First-principles data

Formula; Space group; Method; Result
InGa2AlO6; C2/c; r2SCANh; net magnetic moment 0.00 μB/formula unit
Cu2Hg2SnSe5; P21; r2SCAN+rVV10; net magnetisation per formula unit 0.00 μB
cubic perovskite RbUO3; -; r2SCAN; net magnetisation 0.00 μB per formula unit
NiInO3; Ibca; r2SCAN+U; total magnetic moment 1.0 μB per formula unit
Ba2LuBiO6; Fm-3m; PBE; net magnetic moment 0.00 μB per formula unit
KNiRhF5; Imma; r2SCAN+U; net magnetisation 0.39 μB per formula unit
Ni5IrGa2; Pbam; r2SCAN; total spin moment 2.3 μB/formula unit
L10 NiFe; P4/mmm; LDA; magnetic moment 3.25 μB per formula unit